## ordered Si0.5Sn0.125Ge0.375 (space group P-43m)
GGA-PBE results
volume of the unit cell (8 atoms): 186.9 Å³

## AlZn2NO2 (space group Cmc2_1)
MACE-MPA-0 (machine-learned potential) results
volume of the unit cell (24 atoms): 279.6 Å³

## ordered AuIn0.5Ga0.5O2 (space group C2/m)
r²SCAN results
volume of the unit cell (16 atoms): 213.5 Å³

## Re3MoZr2 (space group P6_3/mmc)
GGA-PBE results
volume of the unit cell (Z = 2): 213.6 Å³
volume per atom: 17.80 Å³

## Zr2Hf2Si3Ge (space group Pm)
PET-MAD-S 1.6 (machine-learned potential) results
volume of the unit cell: 140.5 Å³
number of formula units Z: 1
volume per atom: 17.57 Å³

## In2ZnCa2 (space group C2/m)
r²SCAN results
volume of the unit cell: 533.6 Å³
number of atoms in the cell: 20

## In2CuLiF8 (space group C2/m)
rev-vdW-DF2 results
volume of the unit cell: 322.4 Å³
number of formula units Z: 2

## CuPdDySi2 (space group I-4m2)
r²SCAN results
volume of the unit cell: 162.2 Å³
number of atoms in the cell: 10

## ZrTb3Na3S8 (space group R-3m)
r²SCAN results
volume of the unit cell (hexagonal axes): 1073 Å³
number of formula units Z: 3
volume per atom: 23.84 Å³

## Al3Ag (space group P4/nmm)
r²SCAN results
volume of the unit cell: 130.1 Å³
number of formula units Z: 2

## Ir3NiSi8 (space group Pmmm)
MACE-MPA-0 (machine-learned potential) results
volume of the unit cell: 181.1 Å³
number of atoms in the cell: 12

## Al2GaInP2Sb2 (space group Cm)
GGA-PBEsol results
volume of the unit cell: 409.0 Å³
number of formula units Z: 2
volume per atom: 25.56 Å³

## Ni2Nb (space group C2/m)
PET-OMat-S (machine-learned potential) results
volume of the unit cell: 78.98 Å³
number of atoms in the cell: 6

## Ni2CoMn3As3 (space group Imm2)
r²SCAN results
volume of the unit cell (Z = 2): 261.4 Å³

## ScSbSe2Te2 (space group P-6m2)
rev-vdW-DF2 results
volume of the unit cell: 171.6 Å³
number of formula units Z: 1

## In4GeS3 (space group I4/mmm)
r²SCAN results
volume of the unit cell: 354.2 Å³
number of atoms in the cell: 16

## Al5GaSbAs5 (space group Pmm2)
PET-OMAD-S (machine-learned potential) results
volume of the unit cell: 285.5 Å³
number of atoms in the cell: 12

## PtHf3 (space group Pm-3n)
MACE-MPA-0 (machine-learned potential) results
volume of the unit cell (Z = 2): 157.5 Å³

## Co7Mg4As6 (space group Im-3m)
GGA-PBE results
volume of the unit cell: 469.2 Å³
number of formula units Z: 2

## ScB4 (space group P4/mbm)
GGA-PBE results
volume of the unit cell: 188.6 Å³
number of atoms in the cell: 20
volume per atom: 9.430 Å³

## Sb3Se4 (space group R-3m)
optB86b-vdW results
volume of the unit cell (hexagonal axes): 568.3 Å³
number of formula units Z: 3
volume per atom: 27.06 Å³

## Zn2MgP2 (space group P-3m1)
r²SCAN results
volume of the unit cell (Z = 1): 86.34 Å³

## V4Ba3O13 (space group C2/c)
revPBE results
remark: it relaxed far from the starting structure
volume of the unit cell (80 atoms): 1478 Å³

## ZrPbCs2O4 (space group Pmmn)
r²SCAN results
volume of the unit cell (Z = 2): 375.0 Å³

## rock-salt PbTe (space group Fm-3m)
r2SCAN+rVV10 results
volume of the unit cell: 273.4 Å³
number of atoms in the cell: 8

## cubic CaZrO3 (space group Pm-3m)
GGA-PBE results
volume of the unit cell: 70.70 Å³
number of atoms in the cell: 5

## NiPt4Co5 (space group Pmmm)
r2SCAN+rVV10 results
volume of the unit cell: 127.2 Å³
number of formula units Z: 1

## TlSm (space group P4/mmm)
r2SCAN+rVV10 results
volume of the unit cell: 55.46 Å³
number of atoms in the cell: 2
volume per atom: 27.73 Å³

## RhFeLaGe2 (space group I-4m2)
r²SCAN results
volume of the unit cell: 185.9 Å³
number of formula units Z: 2

## ordered In0.4Al0.6P0.8As0.2 (space group R3m)
GFN1-xTB (tight binding) results
volume of the unit cell (hexagonal axes): 700.8 Å³
number of atoms in the cell: 30

## Sn2ZrS3Se3 (space group P3m1)
rVV10 results
volume of the unit cell: 224.1 Å³
number of atoms in the cell: 9

## V8Ge (space group I4/mmm)
r2SCAN+rVV10 results
volume of the unit cell: 239.2 Å³
number of atoms in the cell: 18